With r²SCAN, we obtain for SrNiSi3 (I4mm) a nearest neighbours (Ni–Si) of 2.33 Å and a nearest neighbours (Sr–Si) of 3.10 Å.

With r²SCAN+rVV10, we obtain for Ga<sub>2</sub>Te (Pm) a formation energy of -0.1 eV/atom.